Simulation summary

DFT-r2SCAN run on In2Sn in No. 164 finished: unit cell volume (3 atoms) = 80.22 Å³, volume per atom = 26.74 Å³
BEEF-vdW run on L12 Pd3Sn in Pm-3m finished: unit-cell volume (Z = 1) = 67.56 Å³
DFT-r2SCAN run on TlBe2F5 in No. 213 finished: unit-cell volume (Z = 4) = 458.6 Å³
r2SCAN+rVV10 run on Nb2PdSe6 in No. 36 finished: volume of the conventional unit cell (Z = 4) = 818.6 Å³
DFT-r2SCAN run on SrInVO4 in No. 107 (remark: doubtful: the cells may be in different spin or electronic states, so their differences needn't come from the stated change) finished: unit cell volume = 184.1 Å³, number of formula units Z = 2, volume per atom = 13.15 Å³
DFT-r2SCAN run on Zr3Ti3Sn2P in No. 189 finished: unit-cell volume (Z = 1) = 174.0 Å³
DFT-PBE run on TaNb2N3 in No. 155 finished: cell volume (hexagonal axes, 18 atoms) = 196.9 Å³
DFT-PBE run on body-centered cubic Ag finished: cell volume V (2 atoms) = 35.94 Å³
DFT (LDA) run on CrTaC2 in No. 123 (remark: doubtful) finished: unit cell volume (Z = 1) = 38.81 Å³, volume per atom = 9.702 Å³
DFT-r2SCAN run on CdZn3Se2STe in No. 8 finished: unit cell volume = 395.7 Å³, number of formula units Z = 2
r2SCAN+rVV10 run on AuCrSnTe5 in No. 6 finished: volume of the conventional unit cell = 2297 Å³, number of formula units Z = 10, volume per atom = 28.71 Å³
AM05 run on Sr4BaS5 in No. 139 finished: unit cell volume = 560.9 Å³, number of formula units Z = 2, volume per atom = 28.05 Å³
DFT-r2SCAN run on Ra2Ag5AmS6 in No. 12 finished: unit-cell volume (28 atoms) = 679.0 Å³
r2SCAN+rVV10 run on Mn3Ge2O5(OH)4 in P31m finished: unit-cell volume = 200.2 Å³, number of formula units Z = 1
DFT-PBEsol run on Er2Ir6B in Fm-3m finished: unit cell volume = 534.2 Å³, number of formula units Z = 4
DFT-PBEsol run on Mg2GeO4 in Imma finished: volume of the unit cell (Z = 8) = 577.9 Å³
MACE-MPA-0+D3(BJ) (machine-learned potential) run on KH2OCl in No. 51 finished: unit-cell volume (10 atoms) = 183.0 Å³
DFT-r2SCAN run on K6U2Mo4O21 in No. 2 finished: cell volume (33 atoms) = 603.2 Å³, volume per atom = 18.28 Å³
DFT-HSE06 run on LiBe4In4Al5Si6N20 in Pc finished: volume of the unit cell (Z = 2) = 815.2 Å³
SevenNet-l3i5+D3(BJ) (machine-learned potential) run on Zr2SO3I4 in P1 finished: cell volume = 278.4 Å³, number of atoms in the cell = 10, volume per atom = 27.84 Å³
vdW-DF2 run on CrOCl in Pmmn finished: cell volume V = 102.0 Å³, number of formula units Z = 2
OFR2 run on NbMoCr3C2 in Cm finished: unit cell volume (14 atoms) = 148.9 Å³
DFT (LDA) run on AuAg2Sn in No. 123 finished: volume of the unit cell (Z = 1) = 70.72 Å³
DFT-PBE run on Na2NiCl4 in No. 55 finished: unit cell volume = 305.0 Å³, number of atoms in the cell = 14
OFR2 run on CaSe in No. 194 finished: unit cell volume = 102.6 Å³, number of formula units Z = 2
DFT-r2SCAN run on Ag3V4O12 in C2 finished: cell volume (Z = 2) = 550.2 Å³
PET-OMat-S (machine-learned potential) run on Co5Cu2Al7 in Cmmm finished: unit cell volume (28 atoms) = 337.8 Å³
PET-OMat-S (machine-learned potential) run on InGa3N4 in No. 25 finished: cell volume V = 102.0 Å³, number of formula units Z = 1
HISS run on WNi4 in No. 166 (remark: doubtful: the cell isn't fully relaxed) finished: unit-cell volume (hexagonal axes) = 194.5 Å³, number of formula units Z = 3, volume per atom = 12.96 Å³
rev-vdW-DF2 run on PbSi3C3Sn in No. 156 finished: cell volume (Z = 1) = 122.0 Å³
PBE+D3(BJ)-ATM+SOC run on TiTa in No. 164 finished: cell volume (Z = 2) = 69.83 Å³
DFT-r2SCAN run on Lu2RuC2 in No. 62 finished: unit cell volume (20 atoms) = 298.8 Å³